According to GGA-PBEsol, Ta2VCN2 in P3m1, No. 156 has a volume of the unit cell of 60.99 Å³ and a number of atoms in the cell of 6.
According to r²SCAN+rVV10, molybdenum manganese antimonide (MoMnSb2) in P3m1, No. 156 has a volume of the unit cell (76 atoms) of 1706 Å³.
At the r²SCAN level, Si7C5 in P31m, No. 157 shows a volume of the unit cell (12 atoms) of 140.2 Å³.
According to r²SCAN+rVV10, indium tungsten nitride (In4W6N9) in R3m, No. 160 has a volume of the unit cell (hexagonal axes) of 709.6 Å³ and a number of atoms in the cell of 57.
At the r²SCAN level, HfZrNi intermetallic in Fddd, No. 70 shows a volume of the unit cell (Z = 16) of 863.0 Å³.
According to DFT-LDA, niobium platinum sulfide (NbPtS4) in P2/m, No. 10 has a volume of the unit cell (Z = 1) of 109.4 Å³.
According to r²SCAN+rVV10, Rb2NaSbCl6 in Fm-3m, No. 225 has a volume of the unit cell of 1182 Å³ and a number of atoms in the cell of 40.
According to r²SCAN+U, barium cobalt oxide (Ba2CoO4) in P21/c, No. 14 has a volume of the unit cell of 475.2 Å³, a number of atoms in the cell of 28 and a volume per atom of 16.97 Å³.